First-principles data

| Formula | Space group | Method | Result |
|---|---|---|---|
| monoclinic silver chromium zirconium sulfide AgCrZrS4 | P2/m, monoclinic | r2SCAN meta-GGA | E(VB) − E(VB−1) in the spin channel of the valence-band maximum 0.08 eV |
| monoclinic rubidium copper manganese chloride Rb3CuMn2Cl9 | C2/m, monoclinic | r2SCAN+U | E(VB) − E(VB−1) in the spin channel of the valence-band maximum 0.22 eV |
| alpha-technetium trichloride | - | r2SCAN+rVV10 | E(VB) − E(VB−1) in the spin channel of the valence-band maximum 0.03 eV |
| monoclinic zinc nickel oxide ZnNi4O5 | C2/m, monoclinic | r2SCAN+U | E(VB) − E(VB−1) in the spin channel of the valence-band maximum 0.11 eV |
| monoclinic silver zinc fluoride Ag3ZnF6 | P2_1/c, monoclinic | r2SCAN meta-GGA | E(VB) − E(VB−1) in the spin channel of the valence-band maximum 0.00 eV |
| cubic barium indium neptunium oxide Ba2InNpO6 | Fm-3m, cubic | r2SCAN meta-GGA | E(VB) − E(VB−1) in the spin channel of the valence-band maximum 0.67 eV |
| rhombohedral Ba2La2NiTe2O12 | R-3, rhombohedral | r2SCAN+U | E(VB) − E(VB−1) in the spin channel of the valence-band maximum 0.00 eV |
| monoclinic zinc manganese fluoride ZnMnF4 | C2/c, monoclinic | r2SCAN+U | E(VB) − E(VB−1) in the spin channel of the valence-band maximum 0.45 eV |
| monoclinic dimethylammonium trichlorocuprate | C2/c, monoclinic | r2SCAN+rVV10 | E(VB) − E(VB−1) in the spin channel of the valence-band maximum 0.00 eV |
| Ce3CCl5 | C2/c | r2SCAN+U | E(VB) − E(VB−1) in the spin channel of the valence-band maximum 0.00 eV; energy distance to the opposite-spin VBM 0.71 eV |
| rhombohedral NH4Fe(SO4)2 | R3, rhombohedral | r2SCAN+U+rVV10 | E(VB) − E(VB−1) in the spin channel of the valence-band maximum 0.00 eV |
| monoclinic lead indium protactinium bromide PbIn2PaBr8 | P2/m, monoclinic | r2SCAN+rVV10 | E(VB) − E(VB−1) in the spin channel of the valence-band maximum 0.73 eV; energy distance to the opposite-spin VBM 0.70 eV |
| triclinic MgCrP2O7 | P-1, triclinic | r2SCAN+U | E(VB) − E(VB−1) in the spin channel of the valence-band maximum 0.50 eV |
| monoclinic barium bismuth neptunium oxide Ba2BiNpO6 | C2/m, monoclinic | r2SCAN meta-GGA | E(VB) − E(VB−1) in the spin channel of the valence-band maximum 0.43 eV |
| monoclinic potassium copper plutonium selenide K2Cu2PuSe4 | C2/m, monoclinic | r2SCAN+rVV10 | E(VB) − E(VB−1) in the spin channel of the valence-band maximum 0.09 eV |
| K3Mn2PaSe6 | C2/m | r2SCAN+rVV10 | E(VB) − E(VB−1) in the spin channel of the valence-band maximum 0.01 eV |
| FeB2O4 | P-1 | r2SCAN+U | E(VB) − E(VB−1) in the spin channel of the valence-band maximum 0.19 eV |
| C8H10FeN4O6S2 | P-1 | r2SCAN+rVV10 | E(VB) − E(VB−1) in the spin channel of the valence-band maximum 1.42 eV; energy distance to the opposite-spin VBM 1.15 eV |
| orthorhombic C4H8Cl3MnN | Cmc2_1, orthorhombic | r2SCAN+rVV10 | E(VB) − E(VB−1) in the spin channel of the valence-band maximum 0.07 eV |
| orthorhombic rubidium silver neptunium telluride RbAgNpTe3 | Cmcm, orthorhombic | r2SCAN+rVV10 | E(VB) − E(VB−1) in the spin channel of the valence-band maximum 0.00 eV |
| PdNpBr6 | C2/m | r2SCAN+rVV10 | E(VB) − E(VB−1) in the spin channel of the valence-band maximum 0.02 eV |
| Eu4CmO(BO3)3 | Cm | r2SCAN meta-GGA | E(VB) − E(VB−1) in the spin channel of the valence-band maximum 0.01 eV |
| triclinic cesium chromium selenide CsCrSe3 | P-1, triclinic | r2SCAN+rVV10 | E(VB) − E(VB−1) in the spin channel of the valence-band maximum 0.14 eV |
| monoclinic copper pyroarsenate | C2/m, monoclinic | r2SCAN meta-GGA | E(VB) − E(VB−1) in the spin channel of the valence-band maximum 0.16 eV |
| tetragonal rubidium potassium neptunium fluoride Rb2KNpF8 | I-4m2, tetragonal | r2SCAN meta-GGA | E(VB) − E(VB−1) in the spin channel of the valence-band maximum 0.00 eV; energy distance to the opposite-spin VBM 1.67 eV |
| orthorhombic rubidium lithium cobalt fluoride Rb2LiCoF6 | Immm, orthorhombic | r2SCAN+U | E(VB) − E(VB−1) in the spin channel of the valence-band maximum 0.00 eV |
| orthorhombic Mn2(BO3)F | Pnma, orthorhombic | r2SCAN+U | E(VB) − E(VB−1) in the spin channel of the valence-band maximum 0.00 eV |
| monoclinic gadolinium nickel oxide GdNi2O4 | C2/c, monoclinic | r2SCAN+U | E(VB) − E(VB−1) in the spin channel of the valence-band maximum 0.46 eV |
| monoclinic manganese hafnium oxide MnHfO4 | P2/c, monoclinic | r2SCAN+U | E(VB) − E(VB−1) in the spin channel of the valence-band maximum 0.03 eV |
| monoclinic AgMnH2Cl8 | C2/m, monoclinic | r2SCAN+U+rVV10 | E(VB) − E(VB−1) in the spin channel of the valence-band maximum 0.00 eV |
| tetragonal Ba2CuTeO6 | I4/mmm, tetragonal | r2SCAN meta-GGA | E(VB) − E(VB−1) in the spin channel of the valence-band maximum 0.03 eV |
| trigonal cesium silver cobalt bromide Cs3AgCo2Br8 | P-3m1, trigonal | r2SCAN+U+rVV10 | E(VB) − E(VB−1) in the spin channel of the valence-band maximum 0.15 eV |